First-principles data

When Ti2AlGe3 (Pmmn) (spin-orbit: if heavy) is calculated with r2SCAN meta-GGA, the phonon-limited resistivity at 300 K along the best direction is 15.40 μΩ cm, the ratio of the highest to the lowest resistivity by direction is 7.68, the phonon-limited resistivity at 77 K by Ziman's formula in r2SCAN, with any correction for spin-orbit coupling is 2.86 μΩ cm, the rise of the phonon-limited resistivity with temperature at 300 K in r2SCAN, with any correction for spin-orbit coupling is 0.386 % per K, the Drude lifetime of the electrons at 300 K in r2SCAN, with any correction for spin-orbit coupling is 17.5 fs and the plasma energy in r2SCAN, with any correction for spin-orbit coupling is 3.32 eV.
We ran DFT (PBEsol) on Co$_{3}$Pt (Pmmn, #59) and found that its phonon-limited resistivity at 300 K along the best direction is 3.65 μΩ cm, its mean spin polarisation of a current that phonons alone scatter is 86 %, its size of the mean spin polarisation of a current that phonons alone scatter is 86 % and its largest spin polarisation along any direction of a current that phonons alone scatter is 88 %.
We ran DFT (PBEsol) on Co7Ni8Ga (P4/mmm) and found that its phonon-limited resistivity at 300 K along the best direction is 3.49 μΩ cm, its mean spin polarisation of a current that phonons alone scatter is 92 %, its size of the mean spin polarisation of a current that phonons alone scatter is 92 % and its largest spin polarisation along any direction of a current that phonons alone scatter is 93 %.